DFT results

When undoped TiS2 (P-3m1) is measured, the band gap is 0.2 eV (approximate, degenerate semiconductor). Ti-site Sr in tetragonal titanium disulfide (TiS2) (space group I41/amd, no. 141) (1 in 8) was studied in HSE06 hybrid DFT, where its calculated largest gap near E_F equals 0.506 eV, its calculated ε(lowest unoccupied) − ε(highest occupied) equals 0.000 eV and its maximum local spin moment equals 0.000 μ_B.

monoclinic Rb2TeN2 (space group C2/c, no. 15) was studied in r2SCAN0, where its calculated largest gap near E_F equals 3.505 eV and its calculated ε(lowest unoccupied) − ε(highest occupied) equals 3.505 eV.